| Crystal | Space group | Method | Result |
|---|---|---|---|
| Si2GeC | C2/m, #12 | r2SCAN | cell volume V (Z = 4) 245.5 Å³ |
| LaAgNiZn | R3m | HSE06 | cell volume (hexagonal axes) 246.9 Å³; number of formula units Z 3 |
| NaCP | Pmmn, #59 | r2SCAN | unit-cell volume 139.0 Å³; number of atoms in the cell 6; volume per atom 23.17 Å³ |
| AgLiCdSiS4 | I-4, #82 | r²SCAN0 | cell volume (Z = 2) 339.1 Å³ |
| AcInSe2 | P2_1/m, #11 | PBEsol | unit cell volume (8 atoms) 221.7 Å³ |
| B-type samaria | - | PBEsol | volume of the conventional unit cell 440.4 Å³; number of atoms in the cell 30 |
| SrLa | I-4m2, #119 | r2SCAN | unit-cell volume 741.4 Å³; number of formula units Z 8 |
| ThAsI | Pnma | r²SCAN+rVV10 | unit cell volume (12 atoms) 398.2 Å³; volume per atom 33.18 Å³ |
| niobium gallium carbide | R3m, #160 | SOGGA11 | conventional cell volume (hexagonal axes, 12 atoms) 176.0 Å³ |
| tantalum phosphide | I4_1md, #109 | r2SCAN | conventional cell volume (Z = 4) 126.1 Å³ |
| tetragonal strontium molybdate | - | r2SCAN | conventional cell volume 350.9 Å³; number of formula units Z 4; volume per atom 14.62 Å³ |
| Cu2CdSiSe3Te | Cm | MACE-MPA-0 (machine-learned potential) | unit cell volume (Z = 2) 393.7 Å³ |